Simulation summary

We ran r2SCAN meta-GGA on Zr5Zn (space group C2/m, monoclinic) and found that its elastic constant (C11) is 145 GPa, its elastic constant (C12) is 79.4 GPa, its elastic constant (C13) is 62.6 GPa, its elastic constant (C22) is 111 GPa, its elastic constant (C23) is 85.6 GPa and its elastic constant (C33) is 138 GPa.
We ran r2SCAN meta-GGA on Pd4Pt2B (space group Fddd, orthorhombic) and found that its elastic constant (C44) is 49.0 GPa, its elastic constant (C55) is 24.4 GPa and its elastic constant (C66) is 50.7 GPa.
When Cu2NiO4 (space group C2/c, monoclinic) is calculated with r2SCAN+U, the elastic constant (C44) is 61.7 GPa, the elastic constant (C55) is 88.1 GPa, the elastic constant (C66) is 53.1 GPa, the elastic constant (C15) is 29.5 GPa, the elastic constant (C25) is 4.9 GPa and the elastic constant (C35) is -6.1 GPa.
When Cr2ZrTe4 (space group C2/m, monoclinic) is calculated with r2SCAN+rVV10, the elastic constant (C11) is 96.0 GPa, the elastic constant (C12) is 37.0 GPa, the elastic constant (C13) is 32.7 GPa, the elastic constant (C22) is 93.6 GPa, the elastic constant (C23) is 34.4 GPa and the elastic constant (C33) is 105 GPa.
When Sr8In2Ga (space group C2/m, monoclinic) is calculated with r2SCAN meta-GGA, the elastic constant (C11) is 33.2 GPa, the elastic constant (C12) is 11.5 GPa, the elastic constant (C13) is 9.9 GPa, the elastic constant (C22) is 44.0 GPa, the elastic constant (C23) is 13.3 GPa and the elastic constant (C33) is 36.0 GPa.
We ran r2SCAN meta-GGA on Ba2Zn2In (space group Immm, orthorhombic) and found that its elastic constant (C11) is 76.4 GPa, its elastic constant (C12) is 19.3 GPa, its elastic constant (C13) is 9.2 GPa, its elastic constant (C22) is 30.2 GPa, its elastic constant (C23) is 19.7 GPa and its elastic constant (C33) is 48.2 GPa.
We ran r2SCAN+rVV10 on Ba5LaSe6 (space group C2/m, monoclinic) and found that its elastic constant (C11) is 78.0 GPa, its elastic constant (C12) is 24.2 GPa, its elastic constant (C13) is 34.1 GPa, its elastic constant (C22) is 78.3 GPa, its elastic constant (C23) is 34.1 GPa and its elastic constant (C33) is 68.0 GPa.
We ran r2SCAN meta-GGA on strontium stannate (SrSnO3) (space group Cmcm, orthorhombic) and found that its elastic constant (C44) is 85.6 GPa, its elastic constant (C55) is 60.6 GPa and its elastic constant (C66) is 70.0 GPa.
When cesium tetradecahydrononaborate (CsB9H14) (space group P-1, triclinic) is calculated with r2SCAN meta-GGA, the elastic constant (C45) is -0.5 GPa, the elastic constant (C46) is -0.7 GPa and the elastic constant (C56) is -0.7 GPa.
When MgSn2Se4 (space group C2, monoclinic) is calculated with r2SCAN+rVV10, the elastic constant (C44) is 2.2 GPa, the elastic constant (C55) is 11.6 GPa, the elastic constant (C66) is 15.6 GPa, the elastic constant (C15) is -1.4 GPa, the elastic constant (C25) is -2.4 GPa and the elastic constant (C35) is 5.6 GPa.
When Sr2InAlO5 (space group Cmc2_1, orthorhombic) is calculated with r2SCAN meta-GGA, the elastic constant (C11) is 240 GPa, the elastic constant (C12) is 65.6 GPa, the elastic constant (C13) is 41.7 GPa, the elastic constant (C22) is 93.0 GPa, the elastic constant (C23) is 68.6 GPa and the elastic constant (C33) is 93.4 GPa.
We ran r2SCAN+rVV10 on Ta2Te2Se (space group C2/m) and found that its elastic constant (C46) is -0.3 GPa.
We ran r2SCAN meta-GGA on Ti3VIr2 (space group P-3m1, trigonal) and found that its elastic constant (C11) is 317 GPa, its elastic constant (C12) is 144 GPa, its elastic constant (C13) is 149 GPa, its elastic constant (C33) is 344 GPa, its elastic constant (C44) is 96.6 GPa and its elastic constant (C14) is -2.4 GPa.
When C4H10CdCl4F6N2 (space group C2/c, monoclinic) is calculated with r2SCAN+rVV10, the elastic constant (C11) is 20.8 GPa, the elastic constant (C12) is 12.9 GPa, the elastic constant (C13) is 12.8 GPa, the elastic constant (C22) is 27.0 GPa, the elastic constant (C23) is 12.3 GPa and the elastic constant (C33) is 30.2 GPa.
When La4SiSbN (space group Cmcm, orthorhombic) is calculated with r2SCAN+rVV10, the elastic constant (C44) is 16.4 GPa, the elastic constant (C55) is 42.4 GPa and the elastic constant (C66) is 24.5 GPa.
We ran r2SCAN meta-GGA on lanthanum metaphosphate (LaP3O9) (space group C222_1, orthorhombic) and found that its elastic constant (C11) is 159 GPa, its elastic constant (C12) is 63.9 GPa, its elastic constant (C13) is 31.0 GPa, its elastic constant (C22) is 144 GPa, its elastic constant (C23) is 14.0 GPa and its elastic constant (C33) is 117 GPa.
When NaAlP2S6 (space group Fdd2, orthorhombic) is calculated with r2SCAN meta-GGA, the elastic constant (C44) is 21.3 GPa, the elastic constant (C55) is 7.0 GPa and the elastic constant (C66) is 17.6 GPa.
When SrAu2In5 (space group Immm, orthorhombic) is calculated with r2SCAN meta-GGA, the elastic constant (C44) is 22.3 GPa, the elastic constant (C55) is 13.4 GPa and the elastic constant (C66) is 25.2 GPa.
When C6H4FeN3O4S (space group P-1, triclinic) is calculated with r2SCAN+rVV10, the elastic constant (C44) is 2.7 GPa, the elastic constant (C55) is 5.5 GPa, the elastic constant (C66) is 6.1 GPa, the elastic constant (C14) is 0.0 GPa, the elastic constant (C15) is -0.9 GPa and the elastic constant (C16) is 3.6 GPa.
When Y2Ni2Si (space group Immm) is calculated with r2SCAN meta-GGA, the elastic constant (C11) is 190 GPa, the elastic constant (C12) is 83.8 GPa, the elastic constant (C13) is 85.9 GPa, the elastic constant (C22) is 187 GPa, the elastic constant (C23) is 54.5 GPa and the elastic constant (C33) is 138 GPa.
We ran r2SCAN meta-GGA on Zr3PSe3 (space group P21/m) and found that its elastic constant (C44) is 39.0 GPa, its elastic constant (C55) is 32.2 GPa, its elastic constant (C66) is 58.4 GPa, its elastic constant (C15) is 2.9 GPa, its elastic constant (C25) is 0.5 GPa and its elastic constant (C35) is 4.1 GPa.
When KNaPt(CN)4·3H2O (space group Cc) is calculated with r2SCAN+rVV10, the elastic constant (C46) is 1.8 GPa.
We ran r2SCAN+rVV10 on BaSrMgSb2 (space group Cmc21) and found that its elastic constant (C11) is 78.4 GPa, its elastic constant (C12) is 28.4 GPa, its elastic constant (C13) is 23.0 GPa, its elastic constant (C22) is 61.8 GPa, its elastic constant (C23) is 21.8 GPa and its elastic constant (C33) is 35.8 GPa.
When Sr3In4Bi4 (space group Immm, orthorhombic) is calculated with r2SCAN+rVV10, the elastic constant (C44) is 4.0 GPa, the elastic constant (C55) is 8.1 GPa and the elastic constant (C66) is 15.4 GPa.